Computed values

[GGA-PBEsol] Cu₂BeSiTe₄ (space group I-4, tetragonal): volume of the unit cell (Z = 2) = 391.9 Å³
[SOGGA] PtLaMg₂ (space group Cmcm, orthorhombic): volume of the unit cell (Z = 4) = 362.4 Å³
[r²SCAN] La2O2NF (space group P-1): volume of the unit cell = 201.7 Å³, number of atoms in the cell = 12
[r²SCAN+rVV10] Na2CdSe2 (space group Cmc21): volume of the unit cell = 492.8 Å³, number of formula units Z = 4
[r²SCAN] MoPuH₉ (space group P-6m2, hexagonal): volume of the unit cell = 86.68 Å³, number of formula units Z = 1
[DFT-LDA] Zn2CdO3 (space group Cmc21): volume of the unit cell (24 atoms) = 303.8 Å³
[PET-OMAD-S+D3(BJ) (machine-learned potential)] argentic oxide (space group I4₁/a, tetragonal): volume of the unit cell = 405.0 Å³, number of atoms in the cell = 32, volume per atom = 12.65 Å³
[r²SCAN] Ga₈CoTi₂ (space group P4/mmm, tetragonal): volume of the unit cell = 165.9 Å³, number of formula units Z = 1